Calculated properties

With TM, we obtain for BaPbUCoO₆ (I-4m2, tetragonal) a largest spin moment on one atom of 1.031 μB.